[r2SCAN meta-GGA] Cu2AuZn [Pmm2]: L* = 88, CIELAB a* = 5, b* = 19, chroma (C*ab) = 20
[r2SCAN meta-GGA] ScRh5Al4 [P4/mmm, #123]: intraband plasma frequency = 3.88 eV, r.m.s. Fermi speed = 5.38 ×10⁵ m/s, λ × ρ0 = 20.2 ×10⁻¹⁶ Ω m², smallest principal plasma frequency = 3.68 eV, maximum plasma frequency = 3.97 eV, figure of merit ρλ along the optimal transport axis = 19.3 ×10⁻¹⁶ Ω m²
[r2SCAN meta-GGA] Ag2Zn2Ga3 [C2/m, #12]: resistivity × MFP, worst axis = 17.1 ×10⁻¹⁶ Ω m²
[r2SCAN meta-GGA] SrAgAsO4 [Cmcm, #63]: conduction-band effective mass = 0.37 m₀
[r2SCAN, harmonic] ScInN2 [Pna21, #33]: highest r2SCAN phonon frequency = 685 1/cm, lowest cell-doubling phonon frequency (r2SCAN, negative if imaginary) = 71 1/cm, ω_upper/ω_lower of the lowest phonon gap (r2SCAN, 1 if none) = 1.34, harmonic vibrational heat capacity per unit volume at 298 K calculated with r2SCAN = 2.111 MJ/(m³·K)
[r2SCAN+U+rVV10] CsCrH2F6 [C2/c, #15]: conduction-band mass along the layers = 16 m₀, DOS effective mass md* of the conduction band = 11 m₀, 300 K effective density of conduction-band states NC = 9.6e+20 cm⁻³, CB1–CB2 separation within the CBM spin channel = 0.00 eV, exchange splitting between the conduction band minima of the two spin channels = 1.14 eV, hole effective mass mp* = 14 m₀
[r2SCAN meta-GGA] Y4TeSe2S [P2/m, #10]: L* = 76, CIELAB a* = -1, b* = 33, chroma (C*ab) = 33
[r2SCAN meta-GGA] TlZnAsO4 [P21] (remark: signs depend on the cell's orientation): frequency-doubling coefficient d22 = 2.83 pm/V, frequency-doubling coefficient d23 = -1.22 pm/V, frequency-doubling coefficient d16 = -0.64 pm/V, frequency-doubling coefficient d14 = 0.11 pm/V